crystal & symmetry & functional & result \\
\hline
CsPdO6Br & P312 & r2SCAN+D3(BJ)-ATM & unit cell volume (9 atoms) 147.0 Å³ \\
B4N2AsP & P1 & GGA-PBE & cell volume V 82.93 Å³; number of formula units Z 1; volume per atom 10.37 Å³ \\
CdI2-type HfSe$_2$ & - & rev-vdW-DF2 & unit-cell volume 74.53 Å³; number of formula units Z 1; volume per atom 24.84 Å³ \\
Li$_3$P & #194 & DFT-LDA & conventional cell volume (8 atoms) 109.5 Å³ \\
cubic Nb$_3$Sn & - & GGA-PBEsol & conventional cell volume 145.4 Å³; number of formula units Z 2 \\
Y$_3$Ag$_2$Ga & #123 & r²SCAN & unit cell volume (6 atoms) 140.8 Å³ \\
LiIn & #221 & MACE-MPA-0 (machine-learned potential) & cell volume (Z = 1) 39.08 Å³; volume per atom 19.54 Å³ \\
CsAgF$_2$ & #152 & r²SCAN & cell volume V (12 atoms) 270.5 Å³ \\
ZnAl2Se4 & I-42m & r²SCAN & unit cell volume 336.3 Å³; number of atoms in the cell 14 \\
GaSe & Fm-3m & PET-MAD-S 1.6 (machine-learned potential) & unit cell volume (8 atoms) 162.8 Å³ \\
WB$_4$ & #194 & r²SCAN & unit-cell volume 82.58 Å³; number of atoms in the cell 10; volume per atom 8.258 Å³ \\
Ba2MgSeO6 & Fm-3m & MACE-MPA-0+D3(BJ) (machine-learned potential) & cell volume (40 atoms) 513.8 Å³ \\
ZrSHBr & #8 & DFT-LDA & volume of the conventional unit cell 134.2 Å³; number of formula units Z 2 \\
ordered Cd$_{0.375}$Zn$_{0.625}$S & #6 & PBE+D3(BJ) & volume of the unit cell 341.0 Å³; number of atoms in the cell 16; volume per atom 21.31 Å³ \\
Hf$_3$Fe$_2$Ni & #123 & vdW-DF2 & unit cell volume (6 atoms) 99.19 Å³ \\
Cs$_3$Ag$_2$SnAs$_3$ & #189 & HSEsol & volume of the conventional unit cell 293.3 Å³; number of formula units Z 1; volume per atom 32.59 Å³ \\